Task: estimate the r²SCAN+D3(BJ) result for W₃MoS₄Te₃Se (Pm).
Answer: volume of the conventional unit cell 253.5 Å³ and number of formula units Z 1

Task: estimate the DFT-r2SCAN result for PdNi₂Sn₄ intermetallic (P1̄).
Answer: volume of the conventional unit cell (7 atoms) 131.1 Å³

Q: What does DFT-PBEsol give for Cu2InAlO4 (P-3m1)?
A: The unit cell volume is 94.36 Å³ and the number of atoms in the cell is 8.

Task: estimate the optB88-vdW result for NbSSe (P6₃mc).
Answer: volume of the conventional unit cell 129.7 Å³, number of atoms in the cell 6 and volume per atom 21.62 Å³

Q: What does DFT-PBEsol give for IrAgCu4 (Pm)?
A: The cell volume is 76.45 Å³ and the number of formula units Z is 1.

Q: What does rVV10 give for the titanium molybdenum rhenium sulfide TiMoReS₆ (P3m1)?
A: The unit cell volume (9 atoms) is 167.9 Å³.

Task: estimate the DFT-r2SCAN result for Nb₁₀Si₃B₃ (Fmm2).
Answer: cell volume V 940.2 Å³, number of formula units Z 4 and volume per atom 14.69 Å³

Q: What does PBE+U give for LiLaVO4 (P4/nmm)?
A: The cell volume (14 atoms) is 176.4 Å³.

Task: estimate the optB88-vdW result for W₂SeTe₃ (P3m1).
Answer: unit cell volume 152.5 Å³ and number of formula units Z 1

Task: estimate the DFT-HSE06 result for Nd2CuO4-type La₂PdO₄.
Answer: cell volume 206.2 Å³ and number of atoms in the cell 14

Task: estimate the PBE0 result for copper zinc silicon sulfide (Cu₂ZnSiS₄) (Pmn2₁).
Answer: unit cell volume (16 atoms) 292.6 Å³ and volume per atom 18.29 Å³

Task: estimate the DFT-r2SCAN result for La₂Cu₂Au₃ intermetallic (Cmcm).
Answer: unit cell volume 609.8 Å³ and number of formula units Z 4

Task: estimate the PET-OMat-S (machine-learned potential) result for RuNiAl₂ intermetallic (P4/mmm).
Answer: cell volume 51.46 Å³ and number of atoms in the cell 4

Q: What does DFT (LDA) give for GeTiO₄ (P2/c)?
A: The unit-cell volume (Z = 2) is 113.8 Å³.

Task: estimate the DFT-PBEsol result for W3NbSi8 (C2/m).
Answer: unit cell volume 327.6 Å³ and number of atoms in the cell 24

Q: What does r²SCAN+rVV10 give for Cu₁₂Cd₆Sn₅MoTe₁₇Se₆Br (P1)?
A: The unit cell volume is 1341 Å³ and the number of formula units Z is 1.

Task: estimate the r²SCAN+rVV10 result for the aluminum hydride AlH₄ (P3̄1m).
Answer: volume of the conventional unit cell 118.0 Å³ and number of atoms in the cell 10

Task: estimate the rev-vdW-DF2 result for the lithium silver chloride LiAgCl₂ (P4/mmm).
Answer: unit cell volume (Z = 1) 79.35 Å³

Task: estimate the DFT-PBEsol result for Ac₂S₂Te (P3̄m1).
Answer: unit cell volume (5 atoms) 160.3 Å³ and volume per atom 32.07 Å³

Task: estimate the r²SCAN+rVV10 result for HgScAsI₂ (R3m).
Answer: cell volume (hexagonal axes, Z = 3) 458.1 Å³

Q: What does DFT-r2SCAN give for Pm₅Ni₂ intermetallic (C2/c)?
A: The cell volume is 757.1 Å³ and the number of formula units Z is 4.

Task: estimate the DFT-HSE06 result for Ca₃Ag₂Ga intermetallic (P4/mmm).
Answer: cell volume V (6 atoms) 155.2 Å³

Task: estimate the PET-OMat-S (machine-learned potential) result for the cesium copper chloride CsCu₂Cl₃ (Cmcm).
Answer: cell volume 668.0 Å³, number of atoms in the cell 24 and volume per atom 27.83 Å³

Q: What does DFT-r2SCAN give for thallium(I) oxide (Tl₂O) (R3̄m)?
A: The unit cell volume (hexagonal axes) is 428.2 Å³ and the number of formula units Z is 6.

Task: estimate the DFT-HSE06 result for NiPtCu₈ intermetallic (P4/m).
Answer: cell volume (Z = 1) 121.6 Å³ and volume per atom 12.16 Å³

Task: estimate the r²SCAN+rVV10 result for the manganese cobalt phosphide MnCoP (P4/nmm).
Answer: volume of the conventional unit cell (Z = 2) 69.89 Å³

Q: What does DFT-r2SCAN give for the potassium rubidium titanium chloride KRb₂TiCl₆ (R3̄)?
A: The unit-cell volume (hexagonal axes) is 907.3 Å³ and the number of atoms in the cell is 30.

Task: estimate the r²SCAN+rVV10 result for AcPt2Pb (Pmma).
Answer: unit cell volume (Z = 2) 193.4 Å³

Task: estimate the DFT-r2SCAN result for Ba5Ga5Ge (P-6m2).
Answer: cell volume 332.8 Å³ and number of formula units Z 1

Q: What does WC give for Sr₃Ga₄ intermetallic (Immm)?
A: The unit-cell volume (Z = 2) is 391.8 Å³.

Task: estimate the DFT-PBE result for Cs₄NaAgTa₂S₈ (F222).
Answer: unit cell volume (Z = 4) 2252 Å³ and volume per atom 35.19 Å³

Task: estimate the PBEsol+U result for ordered Mg₀.₅Zn₀.₅O (R3̄m).
Answer: volume of the unit cell (hexagonal axes, 12 atoms) 114.5 Å³ and volume per atom 9.538 Å³